Compound, Theory, Remark, Electron barrier [eV], Hole barrier [eV]
TiSi deposited on SiGe(001), r²SCAN with HSE06 band edges, this method failed a lab check: a barrier's change between two nitrides or other such compounds on Si or Ge, 0.667, 0.367